We ran DFT-r2SCAN on intermetallic Mn2WAl (#225) and found that its logarithmic volume derivative of the magnetic moment is 1.15 and its hydrostatic bulk modulus is 150 GPa.

When intermetallic Sr2NiCu6Zn (#12) is calculated with DFT-r2SCAN, the Ni quadrupolar coupling magnitude is 11.4 MHz, the highest Ni NQR frequency is 5.72 MHz, the V_zz at the Zn nucleus is -8.82 ×10²¹ V/m², the Zn-site field-gradient asymmetry parameter is 0.00, the Zn quadrupolar coupling magnitude is 26.0 MHz and the highest Zn NQR frequency is 7.80 MHz.

When a (331) slab of beryllium aluminum boride (BeAlB) (#216) is calculated with DFT-r2SCAN, the γ_surf is 1.87 J/m².

We ran r²SCAN+rVV10 on thallium lead gallium sulfide (TlPbGaS3) (#63) and found that its electron effective mass along a is 0.24 m₀, its electron mass parallel to the c-axis is 0.50 m₀ and its electron mass parallel to the b-axis is 0.87 m₀.

We ran DFT-r2SCAN on Mg4Pt2GaSi (P-6m2) and found that its V/N is 17.3 Å3/atom.

When RbLi6SbO6 (R-3m) is calculated with DFT-r2SCAN, the V/N is 10.2 Å3/atom.

When half-Heusler TiCoAs (pressure: 16 GPa) is calculated with DFT-r2SCAN, the lowest optical-branch frequency at the BZ center (negative for an imaginary mode) is 290.8 cm⁻¹, the average lattice thermal conductivity at room temperature is 48.69 W m-1 K-1 and the mean κ_lat of the monoisotopic crystal at room temperature is 50.02 W m-1 K-1.

When strontium beryllium oxide (SrBe3O4) (#190) is calculated with DFT-r2SCAN, the B_0 is 148 GPa.

When Co3(PO4)2·H2O (#14) is calculated with DFT-HSE06, the theoretical bandgap is 4.54 eV.

We ran r²SCAN+rVV10 on rubidium thallium mercury chloride (RbTlHgCl6) (#149) and found that its average Bader charge of Rb is 0.89 e, its average Bader charge of Tl is 1.41 e, its average Bader charge of Hg is 0.97 e and its average Bader charge of Cl is -0.54 e.

When strontium zirconium oxide (Sr6ZrO8) (#225) (pressure: 4 GPa) is calculated with DFT-r2SCAN, the cell parameter a is 10.03 Å, the theoretical density is 4.903 g/cc, the average nearest-neighbor distance is 2.332 Å, the d_min(O–first shell) is 2.131 Å, the distance from oxygen to the furthest atom in its first coordination sphere is 2.508 Å and the dilatation ΔV/V is -3.860 %.

When the Ga_B defect in Mg2Ir5B2Ge (#127) (sublattice concentration 1/8) is calculated with DFT-r2SCAN, the density of states within about 0.4 eV of the Fermi energy is 0.168 states/eV per atom.